Simulation summary

Calculations on ZnAuGe [F-43m, cubic] with DFT-r2SCAN yield a volume per atom of 18.7 Å3/atom.
Calculations on CrHgF8 [Cmmm, orthorhombic] with r²SCAN+rVV10 yield a theoretical density of 5.18 g/cc, a signed distance to the hull of all other phases (positive above) of 74 meV/atom and a cohesive energy Ec of 3.10 eV atom⁻¹.
With DFT-PBEsol, we obtain for δ-HAlO2 [Pmn2_1, orthorhombic] (+3% isotropic strain within the (001) plane) (remark: doubtful) a hole effective mass (harmonic mean over directions) of 1.096 m0.
With DFT-PBEsol, we obtain for PdPt3Co4 [Pmmm, orthorhombic] (under 12 GPa pressure) a DOS within ~0.2 eV of EF of 1.070 states/eV per atom, a spin polarization P close to the Fermi level of -59.12 % and a maximum site-projected spin moment of 1.756 μ_B.